## La4RuSn3 (space group Pmm2)
r²SCAN results
net spin moment (with spin-orbit coupling): 0.77 μB per formula unit

## V3RhIr2 (space group P4/mmm)
r²SCAN results
net spin moment (with spin-orbit coupling): 1.61 μB per formula unit

## PbNb5Se8 (space group C2/m, #12)
r²SCAN results
net spin moment (with spin-orbit coupling): 0.19 μB per formula unit

## La3PdSn2 (space group Pnma, #62)
r²SCAN results
net spin moment (with spin-orbit coupling): 0.93 μB per formula unit